Computed values

HgSi2O5 (Pbcn)
functional: r2SCAN0
calculated electronic band gap: 6.32 eV

ordered LaAgAl$_{0.5}$In$_{0.5}$Ga$_2$ (Pmm2)
functional: HSE
calculated electronic band gap: 0.00 eV

Fe$_3$Ge (Fm$\bar{3}$m)
functional: WC
calculated electronic band gap: 0.00 eV

Sc3Ti3In2 (Amm2)
functional: HSE
calculated electronic band gap: 0.00 eV

HfO$_2$ (P$\bar{3}$m1)
functional: DD-RSH-CAM with spin-orbit coupling
calculated electronic band gap: 7.99 eV
experiment: HfO2 (phase not stated): band gap 5.8 eV (approximate)

CuO (P42/mmc)
functional: HSE
calculated electronic band gap: 2.71 eV

BiYNa$_2$Te$_3$Se (Pm), +2% biaxial strain in (010), no Poisson relaxation
functional: HSE
calculated electronic band gap: 2.13 eV

CuLuP$_2$ (P4/nmm)
functional: HISS
calculated electronic band gap: 0.00 eV

C$_7$H$_5$IO$_2$ (P2$_1$), 3 GPa
functional: DD-r2SCANH
calculated electronic band gap: 3.40 eV

Ga$_2$MgSiN$_4$ (I$\bar{4}$2m), 6 GPa
functional: DD-r2SCANH
calculated electronic band gap: 5.23 eV

Ga$_2$Fe$_2$Ac$_3$NdO$_{12}$ (R32)
functional: HSE
remark: 4f levels left out
calculated electronic band gap: 3.95 eV

VOCl (Pmmn)
functional: r2SCAN+D3
calculated electronic band gap: 0.87 eV
experiment: band gap 2.0 eV